| crystal | space group | functional | result |
|---|---|---|---|
| NaFeAlH₆ | P312 | r2SCAN meta-GGA | cell volume V (9 atoms) 79.92 Å³ |
| Hf₂SiGeO₈ | Immm | DFT (PBEsol) | cell volume V 252.0 Å³; number of formula units Z 2; volume per atom 10.50 Å³ |
| HgMoO4 | P2/c | HSE06 hybrid DFT | cell volume V 157.9 Å³; number of atoms in the cell 12; volume per atom 13.16 Å³ |
| NaLaGe | P6̄2m | r2SCAN meta-GGA | cell volume V 240.0 Å³; number of formula units Z 3 |
| LaAuCuGa | R3m | r²SCAN+rVV10 | cell volume V (hexagonal axes) 249.2 Å³; number of atoms in the cell 12 |
| Hf₂Se₃ | R3̄ | DFT (PBEsol) | cell volume V (hexagonal axes, 30 atoms) 658.6 Å³ |
| SrCaMgPBi | Cmc21 | DFT-LDA | cell volume V 549.7 Å³; number of formula units Z 4 |
| WCoB₃ | Cmcm | r2SCAN meta-GGA | cell volume V (Z = 4) 166.4 Å³ |
| Pt₃In₇ | Im3̄m | DFT-LDA | cell volume V 824.1 Å³; number of formula units Z 4 |
| HfV₃P₂ | I4mm | DFT (PBEsol) | cell volume V 163.8 Å³; number of atoms in the cell 12; volume per atom 13.65 Å³ |
| Ge2CO6 | C222 | DFT (PBEsol) | cell volume V (Z = 2) 235.5 Å³; volume per atom 13.09 Å³ |
| Y4RhSe3 | Cmmm | r2SCAN meta-GGA | cell volume V (16 atoms) 388.8 Å³ |
| Sr2RuH6 | Fm-3m | DFT (PBEsol) | cell volume V 426.0 Å³; number of formula units Z 4 |
| Tl₃NbSe₄ | I4̄3m | r²SCAN+rVV10 | cell volume V 485.3 Å³; number of atoms in the cell 16 |
| Co2Ni3Zn2Ga2Ge2 | Immm | r2SCAN meta-GGA | cell volume V (22 atoms) 279.4 Å³ |
| Hf₂PbC | P6₃/mmc | r2SCAN meta-GGA | cell volume V 143.5 Å³; number of atoms in the cell 8 |
| MgScPdNi | F4̄3m | vdW-DF-cx | cell volume V 251.7 Å³; number of formula units Z 4 |
| RuRh₂Pt₆ | C2/m | MACE-MPA-0 (machine-learned potential) | cell volume V (18 atoms) 271.1 Å³ |
| ZrTiS₂Se₂ | P2/m | r²SCAN+D3(BJ) | cell volume V (6 atoms) 133.6 Å³ |
| Zr₃N₂ | R3̄c | DFT (PBEsol) | cell volume V (hexagonal axes) 423.4 Å³; number of formula units Z 6; volume per atom 14.11 Å³ |
| chalcopyrite CuGaS₂ | I4̄2d | DFT (PBE) | cell volume V (16 atoms) 311.2 Å³ |
| Ti2MoNbRu4 | P4/mmm | r2SCAN meta-GGA | cell volume V (Z = 1) 118.9 Å³ |
| KNpO₄ | I4mm | r2SCAN meta-GGA | cell volume V (Z = 2) 236.6 Å³ |
| FrPmSe₂ | R3̄m | r²SCAN+rVV10 | cell volume V (hexagonal axes) 413.8 Å³; number of formula units Z 3 |